At the r²SCAN level, CaMn2Ge2 [I4/mmm] shows a density of 5.19 g/cm³, an energy above competing phases of -75 meV/atom, a cohesive energy of 3.78 eV/atom and a states at Fermi level of 0.25 per eV per atom. According to r2SCAN+U, NaFe4B2N2F10 [P2_1] has a density of 3.58 g/cm³ and an energy above competing phases of 60 meV/atom. At the r2SCAN+rVV10 level, Ba3MgTe2S3 [P21] shows a density of 4.74 g/cm³, an energy above competing phases of 139 meV/atom and a cohesive energy of 4.33 eV/atom. According to r²SCAN, TaMn2Fe6 [R-3] has a density of 8.94 g/cm³, a cohesive energy of 4.63 eV/atom and a states at Fermi level of 0.63 per eV per atom. At the r²SCAN level, YAu3Si2 [P6/mmm] shows a density of 10.89 g/cm³, a mean distance to the nearest neighbour of 2.694 Å, a lattice constant a of 5.748 Å, a lattice constant c of 3.923 Å and a mean distance from the Au site to its 4 nearest neighbours of 2.569 Å. According to r2SCAN+rVV10, amorphous P15Se55Te30 (remark: a learned potential made the glass) has a density of 4.549 g/cm³, a Young's modulus of 16.295 GPa, a mean coordination of 2.270, a mean bond length of 2.475 Å and a formation energy of 0.066 eV/atom. At the r²SCAN level, ZrNb3Fe4Sb4 [P-43m] shows a density of 8.38 g/cm³, an energy above competing phases of 45 meV/atom, a cohesive energy of 4.77 eV/atom and a states at Fermi level of 0.35 per eV per atom. At the PBEsol level, Ba8Sc2Cr4Hf5V2As2O20 [P4/mmm] shows a density of 7.34 g/cm³, an energy above competing phases of 47 meV/atom and a states at Fermi level of 0.16 per eV per atom. At the r²SCAN level, Ti3V3Mo2WCo3 [Imm2] shows a density of 8.684 g/cm³, a mean distance to the nearest neighbour of 2.593 Å, a lattice constant a of 4.245 Å, a lattice constant b of 12.74 Å, a lattice constant c of 6.005 Å and a mean distance from Mo to its 8 nearest neighbours of 2.597 Å. At the r²SCAN level, Cr3SiP2 [Pnma] shows a density of 4.88 g/cm³, an energy above competing phases of 85 meV/atom, a cohesive energy of 4.03 eV/atom and a states at Fermi level of 0.25 per eV per atom. At the r²SCAN level, rock-salt ZrC [Fm-3m] shows a density of 6.55 g/cm³, an energy above competing phases of -64 meV/atom, a cohesive energy of 7.65 eV/atom and a states at Fermi level of 0.13 per eV per atom. Measurements on ZrC (Fm-3m) find a density of 6.73 g/cm³ (cubic, 293 K) and a cohesive energy of 360 kcal/mol. At the r²SCAN level, InTiWN2 [Cmcm] shows a density of 9.02 g/cm³, a cohesive energy of 5.84 eV/atom and a states at Fermi level of 0.36 per eV per atom. According to HSE06, PbHg2ZnSe4 [Pm] has a density of 7.011 g/cm³, a mean distance to the nearest neighbour of 2.604 Å, a lattice constant a of 7.456 Å, a lattice constant b of 4.272 Å, a lattice constant c of 7.399 Å and a β of the conventional cell of 95.98 °. At the r²SCAN level, Fe3Ge2Si [P6/mmm] shows a density of 6.67 g/cm³, an energy above competing phases of 140 meV/atom, a cohesive energy of 4.41 eV/atom and a states at Fermi level of 0.59 per eV per atom. According to r²SCAN, GaTiTaO6 [Pna2_1] has a density of 6.93 g/cm³, an energy above competing phases of 4 meV/atom and a cohesive energy of 6.51 eV/atom. At the r²SCAN level, SrMg2N2 [P-3m1] shows a density of 3.80 g/cm³, an energy above competing phases of -30 meV/atom and a cohesive energy of 3.83 eV/atom. According to r2SCAN+rVV10, YMoSe3 [R32] has a density of 5.63 g/cm³, an energy above competing phases of 238 meV/atom and a cohesive energy of 4.89 eV/atom. At the r2SCAN+rVV10 level, amorphous 64Al2O3–18La2O3–18Y2O3 (mol%) (remark: a learned potential made the glass) shows a density of 4.268 g/cm³, a Young's modulus of 121.434 GPa, a mean coordination of the cations of 5.229, a mean bond length of 2.076 Å and a formation energy of -3.453 eV/atom. According to r2SCAN+rVV10, Y3AlSe6 [Cmc2_1] has a density of 4.95 g/cm³, an energy above competing phases of 2 meV/atom and a cohesive energy of 5.19 eV/atom. At the r²SCAN level, BaNd2Ir2H12Te [P-3m1] shows a density of 6.81 g/cm³ and an energy above competing phases of -10 meV/atom. According to r²SCAN, BaGe2 [R-3m] has a density of 5.295 g/cm³, a mean distance to the nearest neighbour of 2.886 Å, a lattice constant a of 4.160 Å, a lattice constant c of 17.74 Å and a mean distance from the Ba site to its 8 nearest neighbours of 3.434 Å. When BaGe2 (orthorhombic BaSi2 type, Pnma) is measured, the density is 5.14 g/cm³. At the r²SCAN level, Ba4AlSi3 [Pmm2] shows a density of 4.13 g/cm³, an energy above competing phases of 26 meV/atom, a cohesive energy of 3.68 eV/atom and a states at Fermi level of 0.31 per eV per atom. According to r²SCAN, Tl2ZnSnS4 [I-42m] has a density of 5.97 g/cm³, an energy above competing phases of 32 meV/atom and a cohesive energy of 3.17 eV/atom.